Calculated properties

Crystal & Symmetry & System & Theory & Remark & (+/3+) charge transition level above the VBM [eV] & (+/3+) charge transition level below the CBM [eV] & (−/+) charge transition level above the VBM [eV] & (−/+) charge transition level below the CBM [eV] \\
\hline
beta-gallium sesquiselenide & Cc & interstitial gallium & DD-RSH-CAM & further charges may be stable & 1.29 & 1.23 & 2.35 & 0.17 \\